Formula  Space group  System  Method  Remark  Computed band gap [eV]
Tl2SnAs2O6  P-3m1, trigonal  -  HSE06  -  3.4
BeCdSe2  P-4m2  +0.5% biaxial strain in the (001) plane  r²SCAN  -  2.0
HfTi2CrC4  C2/m  (010) surface, 6.1 Å film  PBEsol+DMFT  -  0.0
K2PbO3  Pnma, orthorhombic  -  r²SCAN  -  1.8
CuHg2AlTe4  Pmn21, orthorhombic  ε_[100] = -2%, uniaxial  PBEsol  doubtful: the gap is so narrow that the bands may be crossed or inverted  0.1
Ba2RhNbO6  P63/mmc, hexagonal  -  HSE06  -  3.0
Cu2InBSe4  I-4, tetragonal  -  DD-RSH-CAM with spin-orbit coupling  -  2.0
Ba2CuAgAs2  P-6m2, hexagonal  -  r²SCAN+rVV10  -  0.1